1. orthorhombic Ga5Eu3 [Cmcm, orthorhombic]: r2SCAN meta-GGA shear modulus 36.7 GPa, modulus of elasticity in tension 88.8 GPa, ν 0.21, density 7.18 g cm⁻³, B 51.1 GPa, AU 0.26
2. rhombohedral ordered PtGa0.25Al0.75 [R3, rhombohedral]: r2SCAN meta-GGA volume 14.6 A^3/atom
3. Mn3Si [I4/mmm]: r2SCANh maximum on-site magnetic moment 4.02 μB, saturation magnetization 0.63 T; vs measured: Mn3Si (DO3, Fm-3m): ordered moment 0.19 μB (for Mn, A,C site)
4. monoclinic NbZr3Sc2N6 [C2/m, monoclinic]: r2SCAN meta-GGA electronic density of states at the Fermi level N(EF) 0.25 per eV per atom
5. C6H4N4O2Zn [P212121]: r2SCAN+rVV10 minimum C–H interatomic distance 1.08 angstrom, minimum N–N interatomic distance 1.14 angstrom, minimum C–O interatomic distance 1.26 angstrom, minimum C–N interatomic distance 1.34 angstrom, minimum C–C interatomic distance 1.38 angstrom, minimum Zn–N interatomic distance 2.02 angstrom
6. BaSrZnMoO6 [F-43m]: r2SCAN meta-GGA lowest ω_opt(Γ) (< 0 if imaginary) -69.45 1/cm
7. MgI2(01-11) (P-3m1) covered by SiGe(110) (F-43m): r2SCAN+rVV10 with HSE06 band edges valence band offset ΔEv (positive if lower in MgI2) 1.60 eV, conduction band offset ΔEc (positive if lower in MgI2) -1.53 eV
8. tetragonal AlMn4Ti5 [P4/mmm, tetragonal]: r2SCAN meta-GGA position of the reflectivity dip 460 nm, reflectivity at the bottom of the spectral dip 52 %
9. hexagonal MoNbN2 [P-6m2, hexagonal], neutral Nb vacancy, 36-atom cell, from the pure elements: r2SCAN+SOC (remark: doubtful: it includes the strain energy of another functional's geometry) energy of formation 1.05 eV
10. Li2BaMg2Si2 [R-3m]: r2SCAN+SOC (remark: The undoped crystal's own electrons and holes change the coefficient by 10 μV/K or more up to 10²⁰ per cm³ at 300 K, up to 10²⁰ at 600 K and up to 10²⁰ at 900 K, and the second set's often at heavier doping and lower temperature too. Those values, of which some even have their sign reversed, hang on the overlap, and on giving electrons and holes the same relaxation time. r2SCAN can close a real gap. HSE06 gives these bands no gap) undoped Seebeck coefficient at 300 K -19 μV/K, undoped Seebeck coefficient at 600 K -26 μV/K, undoped Seebeck coefficient at 900 K -29 μV/K
11. tetragonal Pt3PdZr2Si4 [P-4m2, tetragonal]: r2SCAN meta-GGA elastic constant C11 232 GPa, elastic constant C12 147 GPa, elastic constant C13 179 GPa, elastic constant C33 244 GPa, elastic constant C44 43.3 GPa, elastic constant C66 50.3 GPa
12. hexagonal Sn3Nb2Hf3 [P63/mcm, hexagonal]: r2SCAN meta-GGA reflectivity for light of wavelength 450 nm 44 %, reflectivity for light of wavelength 550 nm 54 %, reflectivity for light of wavelength 633 nm 56 %, reflectivity for light of wavelength 650 nm 55 %
13. La(0001) (P63/mmc) on MoS2(0001) (P63/mmc): r2SCAN+rVV10 with HSE06 band edges (remark: this method failed a lab check: a barrier's change between two metals on one substrate) ΦBn 0.492 eV, ΦBp 0.954 eV
14. Y3CoAu [C2/m]: r2SCAN meta-GGA mean net atomic charge of Y from Bader analysis 1.36 e, mean net atomic charge of Co from Bader analysis -2.07 e, mean net atomic charge of Au from Bader analysis -2.01 e
15. tetragonal Fe4USi4 [I4/m, tetragonal]: DFT-LDA (remark: not the ground state; doubtful: it includes the strain energy of another functional's geometry) formation enthalpy -0.43 eV/atom
16. monoclinic Ni2Ag4F9 [C2/c, monoclinic]: r2SCAN+U occupation n_4d per Ag atom 9.8, normalized first moment of the occupied Ag 4d projected density of states about EF -1.56 eV, occupation n_3d per Ni atom 8.1, normalized first moment of the occupied Ni 3d projected density of states about EF -2.81 eV, occupation n_2p per F atom 5.7, normalized first moment of the occupied F 2p projected density of states about EF -4.05 eV
17. K6Fe2O5 [Cm]: r2SCAN+U elastic constant C46 7.0 GPa
18. monoclinic Ag2SrSiSe2S2 [C2, monoclinic]: r2SCAN meta-GGA (remark: signs depend on the cell's orientation) d22 (SHG) -9.93 pm/V, d16 (SHG) -5.25 pm/V, d23 (SHG) 3.47 pm/V, d14 (SHG) -1.70 pm/V
19. Ba3ZnSi3 [Imm2]: r2SCAN meta-GGA (remark: metallic, and in good metals electrons carry most of the heat) B/G 1.51, compressional wave velocity 4.00 km/s, transverse speed of sound 2.37 km/s, average sound velocity 2.62 km/s, characteristic Debye temperature Θ 252 K, minimum lattice contribution to the thermal conductivity 0.51 W/mK
20. HfNbSnS6 [P-31c]: MACE-MPA-0 (machine-learned potential) (remark: doubtful: it includes the strain energy of another functional's geometry) ΔE relative to the P312 configuration -2.429 meV/atom
21. monoclinic Fe2La3C6 [P21/m, monoclinic]: r2SCAN meta-GGA shear modulus 40.4 GPa, modulus of elasticity in tension 105 GPa, ν 0.30, density 6.04 g cm⁻³, B 84.4 GPa, AU 1.9
22. orthorhombic ordered ZnS0.25Se0.5Te0.25 [Amm2, orthorhombic]: GGA-PBEsol (remark: without LO-TO splitting) ω_max(Γ) 282 1/cm
23. Ca3OsO6 [P21/c]: r2SCAN meta-GGA maximum spin moment within an atomic sphere 0.89 μB, total energy of the lowest non-AM ordering minus that of the lowest AM ordering -34 meV per magnetic atom
24. tetragonal Ni3Nb2Mg [P4/mmm, tetragonal]: HISS calculated band gap Eg 0.00 eV